{"formula": "monoclinic Sr₂RhAs₂", "sg": "C2/m, monoclinic", "xc": "r2SCAN+rVV10", "resistivity times mean free path along worst axis [×10⁻¹⁶ Ω m²]": 76.7}
{"formula": "Zr2NbIn", "sg": "P4/mmm", "xc": "r²SCAN", "resistivity times mean free path along worst axis [×10⁻¹⁶ Ω m²]": 28.1}
{"formula": "orthorhombic Ag₅Al₂", "sg": "Immm, orthorhombic", "xc": "r²SCAN", "resistivity times mean free path along worst axis [×10⁻¹⁶ Ω m²]": 13.5}
{"formula": "trigonal Ba₃YSn₂O₉", "sg": "P3̄m1, trigonal", "xc": "r²SCAN", "resistivity times mean free path along worst axis [×10⁻¹⁶ Ω m²]": 49.8, "spin polarisation of current [%]": -99}
{"formula": "Cu3Ag2Al8", "sg": "Cmmm", "xc": "r²SCAN", "resistivity times mean free path along worst axis [×10⁻¹⁶ Ω m²]": 16.6}
{"formula": "triclinic Eu₃NpO₇", "sg": "P1̄, triclinic", "xc": "r²SCAN", "resistivity times mean free path along worst axis [×10⁻¹⁶ Ω m²]": 243, "spin polarisation of current [%]": 100}
{"formula": "monoclinic La₅PTe₅", "sg": "C2/m, monoclinic", "xc": "r2SCAN+rVV10", "resistivity times mean free path along worst axis [×10⁻¹⁶ Ω m²]": 40.4}
{"formula": "rhombohedral TiZn₇", "sg": "R3̄m, rhombohedral", "xc": "r²SCAN", "resistivity times mean free path along worst axis [×10⁻¹⁶ Ω m²]": 21.6}
{"formula": "tetragonal Ni₉InGa₂", "sg": "P4/mmm, tetragonal", "xc": "r²SCAN", "resistivity times mean free path along worst axis [×10⁻¹⁶ Ω m²]": 16.4, "spin polarisation of current [%]": 14}
{"formula": "tetragonal Pd₃AuZn₄", "sg": "P4/mmm, tetragonal", "xc": "r²SCAN", "resistivity times mean free path along worst axis [×10⁻¹⁶ Ω m²]": 12.3}
{"formula": "hexagonal Mn₂Fe", "sg": "P6̄2m, hexagonal", "xc": "r²SCAN", "resistivity times mean free path along worst axis [×10⁻¹⁶ Ω m²]": 21.2, "spin polarisation of current [%]": 97}
{"formula": "tetragonal Ti₂Au₃", "sg": "P4/nmm, tetragonal", "xc": "r²SCAN", "resistivity times mean free path along worst axis [×10⁻¹⁶ Ω m²]": 141}
{"formula": "orthorhombic NbPt₂Cu", "sg": "Pmmn, orthorhombic", "xc": "r²SCAN", "resistivity times mean free path along worst axis [×10⁻¹⁶ Ω m²]": 16.0}
{"formula": "tetragonal La₂MgPt₃Ge₄", "sg": "P4̄m2, tetragonal", "xc": "r²SCAN", "resistivity times mean free path along worst axis [×10⁻¹⁶ Ω m²]": 36.4}
{"formula": "tetragonal Ba₂Pd₄In₃Sn", "sg": "P4̄m2, tetragonal", "xc": "r²SCAN", "resistivity times mean free path along worst axis [×10⁻¹⁶ Ω m²]": 37.3}
{"formula": "tetragonal ScNi₁₂", "sg": "I4/mmm, tetragonal", "xc": "r²SCAN", "resistivity times mean free path along worst axis [×10⁻¹⁶ Ω m²]": 10.8, "spin polarisation of current [%]": 56}
{"formula": "tetragonal Ca₂SbAs₂", "sg": "P4/mbm, tetragonal", "xc": "r2SCAN+rVV10", "resistivity times mean free path along worst axis [×10⁻¹⁶ Ω m²]": 46.4}
{"formula": "hexagonal SrPt₂B", "sg": "P6₂22, hexagonal", "xc": "r²SCAN", "resistivity times mean free path along worst axis [×10⁻¹⁶ Ω m²]": 31.9}
{"formula": "Y3Rh4", "sg": "R-3", "xc": "r²SCAN", "resistivity times mean free path along worst axis [×10⁻¹⁶ Ω m²]": 23.0}
{"formula": "hexagonal Y₃Sc₂Sn₃", "sg": "P6₃/mcm, hexagonal", "xc": "r²SCAN", "resistivity times mean free path along worst axis [×10⁻¹⁶ Ω m²]": 50.2, "spin polarisation of current [%]": 57}
{"formula": "tetragonal Sc₂Ru₅GeB₂", "sg": "P4/mbm, tetragonal", "xc": "r²SCAN", "resistivity times mean free path along worst axis [×10⁻¹⁶ Ω m²]": 19.5}
{"formula": "orthorhombic Ce₂Ir₅B₄", "sg": "Fmmm, orthorhombic", "xc": "r²SCAN", "resistivity times mean free path along worst axis [×10⁻¹⁶ Ω m²]": 38.7, "spin polarisation of current [%]": -44}
{"formula": "orthorhombic TiTa₂C₃", "sg": "Immm, orthorhombic", "xc": "r²SCAN", "resistivity times mean free path along worst axis [×10⁻¹⁶ Ω m²]": 9.86}
{"formula": "tetragonal RhPdPt₂", "sg": "P4/mmm, tetragonal", "xc": "r²SCAN", "resistivity times mean free path along worst axis [×10⁻¹⁶ Ω m²]": 5.00, "spin polarisation of current [%]": -8}
{"formula": "monoclinic FeNi₃Rh₂", "sg": "C2/m, monoclinic", "xc": "r²SCAN", "resistivity times mean free path along worst axis [×10⁻¹⁶ Ω m²]": 14.7, "spin polarisation of current [%]": 27}
{"formula": "Sc9HfIn2", "sg": "P4/mmm", "xc": "r²SCAN", "resistivity times mean free path along worst axis [×10⁻¹⁶ Ω m²]": 52.9, "spin polarisation of current [%]": -5}
{"formula": "tetragonal SrNi₆As₂", "sg": "P4/mmm, tetragonal", "xc": "r²SCAN", "resistivity times mean free path along worst axis [×10⁻¹⁶ Ω m²]": 24.6, "spin polarisation of current [%]": 29}
{"formula": "tetragonal MgZr₂Ir₅B₂", "sg": "P4/mbm, tetragonal", "xc": "r²SCAN", "resistivity times mean free path along worst axis [×10⁻¹⁶ Ω m²]": 213}
{"formula": "TiV2C3", "sg": "C2/m", "xc": "r²SCAN", "resistivity times mean free path along worst axis [×10⁻¹⁶ Ω m²]": 11.7}
{"formula": "hexagonal Ca₂Pt", "sg": "P6̄2m, hexagonal", "xc": "r²SCAN", "resistivity times mean free path along worst axis [×10⁻¹⁶ Ω m²]": 37.1}
{"formula": "tetragonal Ca₂AuBi", "sg": "P4/mmm, tetragonal", "xc": "r2SCAN+rVV10", "resistivity times mean free path along worst axis [×10⁻¹⁶ Ω m²]": 67.4}
{"formula": "La3GaP", "sg": "C2/m", "xc": "r2SCAN+rVV10", "resistivity times mean free path along worst axis [×10⁻¹⁶ Ω m²]": 88.2}